- GaInO3 in Cm: SCAN unit cell volume (Z = 4) 300.1 Å³, volume per atom 15.00 Å³
- 1T-TiTe2: r²SCAN-L unit cell volume (3 atoms) 86.85 Å³, volume per atom 28.95 Å³
- TiNbIn in I4mm: mBEEF unit cell volume 111.2 Å³, number of formula units Z 2
- GaPdYLa in Amm2: BEEF-vdW unit cell volume (8 atoms) 204.7 Å³, volume per atom 25.58 Å³
- rhombohedral FeBiO3: PBE+U unit cell volume (hexagonal axes) 384.3 Å³, number of formula units Z 6, volume per atom 12.81 Å³
- Hf2TiVO8 in Cm: PBE unit cell volume (Z = 2) 321.7 Å³
- BiGaTe2 in C2/m: HISS unit cell volume (8 atoms) 248.7 Å³
- AlInSrGe2 in P3m1: r2SCAN unit cell volume 125.2 Å³, number of atoms in the cell 5